Computed values

Nb4Co3Ir (I4/mmm) | DFT-PBEsol | unit-cell volume 227.0 Å³ | number of atoms in the cell 16
Ga2 Ge1 Te4 (I-4m2, tetragonal) | PET-MAD-S 1.6 (machine-learned potential) | unit cell volume (14 atoms) 389.4 Å³
C2 Ge5 Si5 (P3m1, trigonal) | PET-OMat-S (machine-learned potential) | unit cell volume 220.3 Å³ | number of formula units Z 1 | volume per atom 18.36 Å³
hcp cobalt (P6_3/mmc, hexagonal) | MACE-MPA-0 (machine-learned potential) | cell volume 21.74 Å³ | number of atoms in the cell 2 | volume per atom 10.87 Å³
Fe1 Li2 Mo1 O4 (I-4m2, tetragonal) | r²SCAN+U | unit cell volume 150.2 Å³ | number of formula units Z 2
LuVSe4 (I41/amd) | PET-OMAD-S+D3(BJ) (machine-learned potential) | unit cell volume (Z = 4) 601.1 Å³
Cu2 F6 Fe1 (P-1, triclinic) | r²SCAN+U | volume of the conventional unit cell (Z = 4) 419.4 Å³ | volume per atom 11.65 Å³
K1 Na2 P1 (Pmmn, orthorhombic) | PET-OMat-S (machine-learned potential) | cell volume (8 atoms) 230.1 Å³
Li1 Sn3 Y5 (P6_3/mcm, hexagonal) | DFT-PBE | conventional cell volume 483.1 Å³ | number of atoms in the cell 18
Al2 Ga1 O6 Sc1 (R3, rhombohedral) | MACE-MPA-0 (machine-learned potential) | volume of the unit cell (hexagonal axes, Z = 3) 291.4 Å³
Al2 Ga1 In2 N6 Sc1 (Cm, monoclinic) | PET-OMat-S+D3(BJ) (machine-learned potential) | cell volume (24 atoms) 308.6 Å³
Mg3 N4 Sr3 (P2/m, monoclinic) | DFT-r2SCAN | unit cell volume 183.4 Å³ | number of atoms in the cell 10
Pt3 Ta4 Ti1 (Cmmm, orthorhombic) | PET-MAD-S 1.6 (machine-learned potential) (remark: doubtful: it relaxed to a cell whose proportions differ from the given one's by over 8%) | cell volume 263.3 Å³ | number of formula units Z 2 | volume per atom 16.46 Å³
Ba2SrPt3Sb3 (R32) | PET-MAD-S 1.6 (machine-learned potential) | unit cell volume (hexagonal axes) 782.3 Å³ | number of atoms in the cell 27 | volume per atom 28.98 Å³
Si1 V1 W1 (I4mm, tetragonal) | DFT-PBEsol | unit cell volume 81.71 Å³ | number of formula units Z 2 | volume per atom 13.62 Å³
Ba1 Co1 Ni1 P2 (I-4m2, tetragonal) | DFT-PBEsol | cell volume V (Z = 2) 174.0 Å³